Computed values

## SmMg2H7 [P41212], (100) surface plane, top layer H (out of MgH2), then MgH (out of MgH2), 2 H, H, H, Sm2Mg2H2, H, H, 2 H, MgH2, MgH2 and 2 H, from the bulk band edges
r2SCAN results
remark: 4f levels left out
surface ionization energy: 5.46 eV

## Mg2HfO4 [C2/m], (100) surface plane
r2SCAN results
surface ionization energy: 6.58 eV